First-principles data

| compound | space group | method | remark | result |
|---|---|---|---|---|
| SrAlSbTe4 | P21 | r2SCAN | - | unit cell volume (14 atoms) 494.6 Å³ |
| Ca2 F7 Rb3 | I4/mmm | r2SCAN | - | unit cell volume (24 atoms) 450.2 Å³; volume per atom 18.76 Å³ |
| ZrTa5Nb6 | Immm | r2SCAN | - | unit cell volume 441.4 Å³; number of atoms in the cell 24 |
| Al1 Ga1 O1 Sc6 | F-43m | HSE06 | - | unit cell volume 681.0 Å³; number of atoms in the cell 36 |
| Fe3 Ga1 Ge2 | Cmmm | r2SCAN+rVV10 | - | unit cell volume (12 atoms) 173.1 Å³; volume per atom 14.42 Å³ |
| Ba1 W31 | Fm-3m | PBEsol | - | unit cell volume 2039 Å³; number of formula units Z 4 |
| Sn3PbSe2Te2 | Fmm2 | WC | - | unit cell volume (Z = 4) 963.4 Å³ |
| Mg2 Pt1 Sn1 | P4/mmm | PET-MAD-S 1.6 (machine-learned potential) | - | unit cell volume 76.86 Å³; number of formula units Z 1 |
| Co3 Mn4 Pd1 | P4/mmm | LDA | doubtful: it relaxed to a cell whose proportions differ from the given one's by over 8% | unit cell volume (Z = 1) 90.46 Å³ |
| O4 Sn1 Zn2 | Cmmm | optB88-vdW | - | unit cell volume 172.2 Å³; number of atoms in the cell 14 |
| Ga1 Pd2 Zr1 | Fm-3m | LDA | - | unit cell volume 251.7 Å³; number of formula units Z 4; volume per atom 15.73 Å³ |
| Sn1 Te6 Ti1 Zr1 | P3m1 | r2SCAN+rVV10 | - | unit cell volume 274.5 Å³; number of formula units Z 1; volume per atom 30.50 Å³ |
| TaIrO4 | Pmn21 | SevenNet-0 (machine-learned potential) | - | unit cell volume (Z = 2) 140.3 Å³ |
| Cl6 In1 Nd1 Pb1 | P-31c | r2SCAN+rVV10 | - | unit cell volume (18 atoms) 595.3 Å³ |
| C1 Ge3 | P-4m2 | GFN1-xTB (tight binding) | - | unit cell volume 73.11 Å³; number of formula units Z 1; volume per atom 18.28 Å³ |
| Ag1 Hf1 Mg1 Zn1 | F-43m | r2SCAN | - | unit cell volume (Z = 4) 285.2 Å³ |
| Li4C4As | P21/m | PBEsol | - | unit cell volume (18 atoms) 216.0 Å³ |
| As3F13 | P1 | r2SCAN+D4 | - | unit cell volume 233.3 Å³; number of formula units Z 1 |
| O6 Sn5 | P21/c | r2SCAN+rVV10 | - | unit cell volume 379.3 Å³; number of atoms in the cell 22 |
| Al3 Fe6 Si2 V1 | Cmmm | r2SCAN | - | unit cell volume 263.0 Å³; number of formula units Z 2; volume per atom 10.96 Å³ |
| Mo1 Re1 Se4 | Cmm2 | SCAN+rVV10 | - | unit cell volume 249.1 Å³; number of atoms in the cell 12 |
| AlHfPd2 | P4/mmm | MACE-MPA-0 (machine-learned potential) | - | unit cell volume 65.22 Å³; number of formula units Z 1 |
| B2 Ba1 O6 Si1 | R-3 | r2SCAN | - | unit cell volume (hexagonal axes, Z = 3) 330.7 Å³ |
| ordered Hf0.5Zr0.5O2 | P-1 | r2SCAN | - | unit cell volume (12 atoms) 140.0 Å³; volume per atom 11.67 Å³ |